r²SCAN run on GePtZr (F-43m) finished: unit-cell volume = 235.0 Å³, number of atoms in the cell = 12
r2SCAN+rVV10 run on Ba3Si2As4 (C2/c) finished: unit-cell volume = 1088 Å³, number of formula units Z = 4
PET-OMat-S (machine-learned potential) run on AgIInP (R3m) finished: unit-cell volume (hexagonal axes, Z = 3) = 304.8 Å³
HSE run on Ag6InNi2 (Immm) finished: unit-cell volume (Z = 2) = 294.6 Å³, volume per atom = 16.36 Å³
mBEEF run on Li3Na5 (Im-3m) finished: unit-cell volume = 473.7 Å³, number of atoms in the cell = 16
r2SCAN+U+rVV10 run on F13O2V3 (Pnma) finished: unit-cell volume (72 atoms) = 964.8 Å³
LDA run on Nb2Co4Al3 (P-3m1) (remark: doubtful) finished: unit-cell volume (9 atoms) = 113.6 Å³
r²SCAN run on RuIr3Pt2Ni2Si8 (Cm) finished: unit-cell volume = 422.2 Å³, number of atoms in the cell = 32, volume per atom = 13.19 Å³